Within r2SCAN, URu3B2 (P6/mmm) is found to have a V$_{zz}$ at the Ru nucleus of -6.09 ×10²¹ V/m², a (V$_{xx}$ − V$_{yy}$)/V$_{zz}$ at the Ru site of 0.96, an absolute value of eQV_zz/h at the ruthenium nucleus of 67.8 MHz, a frequency of the uppermost Ru NQR line of 18.1 MHz, a V$_{zz}$ at the B nucleus of -0.08 ×10²¹ V/m² and a (V$_{xx}$ − V$_{yy}$)/V$_{zz}$ at the B site of 0.00. monoclinic La$_6$SbP$_2$Te$_3$ (C2/m, No. 12) was studied in r²SCAN+rVV10, where its V$_{zz}$ at the Sb nucleus equals 2.42 ×10²¹ V/m², its (V$_{xx}$ − V$_{yy}$)/V$_{zz}$ at the Sb site equals 0.22, its absolute value of eQV_zz/h at the antimony nucleus equals 31.8 MHz, its frequency of the uppermost Sb NQR line equals 9.45 MHz, its V$_{zz}$ at the P nucleus equals -0.46 ×10²¹ V/m² and its (V$_{xx}$ − V$_{yy}$)/V$_{zz}$ at the P site equals 0.84. Within r²SCAN+U+rVV10, Ti3SBr7 (P3m1) is found to have a V$_{zz}$ at the Ti nucleus of 8.66 ×10²¹ V/m², a (V$_{xx}$ − V$_{yy}$)/V$_{zz}$ at the Ti site of 0.18, an absolute value of eQV_zz/h at the titanium nucleus of 51.7 MHz, a frequency of the uppermost Ti NQR line of 11.0 MHz, a V$_{zz}$ at the S nucleus of 1.06 ×10²¹ V/m² and a (V$_{xx}$ − V$_{yy}$)/V$_{zz}$ at the S site of 0.00. Within r²SCAN+rVV10, monoclinic C$_{10}$H$_8$Cl$_2$N$_2$OPb (C2, No. 5) is found to have a V$_{zz}$ at the O nucleus of 25.7 ×10²¹ V/m², a (V$_{xx}$ − V$_{yy}$)/V$_{zz}$ at the O site of 0.45, an absolute value of eQV_zz/h at the oxygen nucleus of 15.9 MHz and a frequency of the uppermost O NQR line of 4.60 MHz. hexagonal Sc$_3$IrGa$_3$Sn$_2$ (P$\bar{6}$2m, No. 189) was studied in r2SCAN, where its V$_{zz}$ at the Sc nucleus equals -1.44 ×10²¹ V/m², its (V$_{xx}$ − V$_{yy}$)/V$_{zz}$ at the Sc site equals 0.68, its absolute value of eQV_zz/h at the scandium nucleus equals 7.64 MHz, its frequency of the uppermost Sc NQR line equals 1.56 MHz, its V$_{zz}$ at the Ga nucleus equals -9.59 ×10²¹ V/m² and its (V$_{xx}$ − V$_{yy}$)/V$_{zz}$ at the Ga site equals 0.13. rhombohedral BaSr$_2$Zn$_2$Si$_2$ (R$\bar{3}$m, No. 166) was studied in r²SCAN+rVV10, where its V$_{zz}$ at the Ba nucleus equals -6.90 ×10²¹ V/m², its (V$_{xx}$ − V$_{yy}$)/V$_{zz}$ at the Ba site equals 0.00, its absolute value of eQV_zz/h at the barium nucleus equals 39.4 MHz, its frequency of the uppermost Ba NQR line equals 19.7 MHz, its V$_{zz}$ at the Sr nucleus equals -1.30 ×10²¹ V/m² and its (V$_{xx}$ − V$_{yy}$)/V$_{zz}$ at the Sr site equals 0.00. Within r2SCAN, rhombohedral thallium hexafluoroantimonate (R$\bar{3}$m, No. 166) is found to have a V$_{zz}$ at the F nucleus of 15.3 ×10²¹ V/m² and a (V$_{xx}$ − V$_{yy}$)/V$_{zz}$ at the F site of 0.12. monoclinic SnGe$_2$Cl$_6$ (C2/c, No. 15) was studied in r²SCAN+rVV10, where its V$_{zz}$ at the Sn nucleus equals -13.3 ×10²¹ V/m², its (V$_{xx}$ − V$_{yy}$)/V$_{zz}$ at the Sn site equals 0.07, its V$_{zz}$ at the Ge nucleus equals -11.0 ×10²¹ V/m², its (V$_{xx}$ − V$_{yy}$)/V$_{zz}$ at the Ge site equals 0.49, its absolute value of eQV_zz/h at the germanium nucleus equals 52.3 MHz and its frequency of the uppermost Ge NQR line equals 8.54 MHz. tetragonal Ba$_2$Pt$_4$AgZn$_3$ (P$\bar{4}$m2, No. 115) was studied in r2SCAN, where its V$_{zz}$ at the Ba nucleus equals 0.76 ×10²¹ V/m², its absolute value of eQV_zz/h at the barium nucleus equals 4.33 MHz, its frequency of the uppermost Ba NQR line equals 2.23 MHz and its (V$_{xx}$ − V$_{yy}$)/V$_{zz}$ at the Ag site equals 0.00. Ba6Pd2I3Cl (C2/m) was studied in r²SCAN+rVV10, where its V$_{zz}$ at the Cl nucleus equals 0.91 ×10²¹ V/m², its (V$_{xx}$ − V$_{yy}$)/V$_{zz}$ at the Cl site equals 0.08, its absolute value of eQV_zz/h at the chlorine nucleus equals 1.81 MHz and its frequency of the uppermost Cl NQR line equals 0.904 MHz. monoclinic KTlSiS$_3$ (C2/m, No. 12) was studied in r²SCAN+rVV10, where its V$_{zz}$ at the K nucleus equals 1.26 ×10²¹ V/m², its (V$_{xx}$ − V$_{yy}$)/V$_{zz}$ at the K site equals 0.27, its absolute value of eQV_zz/h at the potassium nucleus equals 1.83 MHz, its frequency of the uppermost K NQR line equals 0.928 MHz, its V$_{zz}$ at the Tl nucleus equals -10.2 ×10²¹ V/m² and its (V$_{xx}$ − V$_{yy}$)/V$_{zz}$ at the Tl site equals 0.20. Within r2SCAN, hexagonal Y$_3$Mg$_3$Ir$_2$Ga (P$\bar{6}$2m, No. 189) is found to have a V$_{zz}$ at the Y nucleus of 5.36 ×10²¹ V/m², a (V$_{xx}$ − V$_{yy}$)/V$_{zz}$ at the Y site of 0.92, a V$_{zz}$ at the Mg nucleus of -0.60 ×10²¹ V/m², a (V$_{xx}$ − V$_{yy}$)/V$_{zz}$ at the Mg site of 0.67, an absolute value of eQV_zz/h at the magnesium nucleus of 2.88 MHz and a frequency of the uppermost Mg NQR line of 0.806 MHz.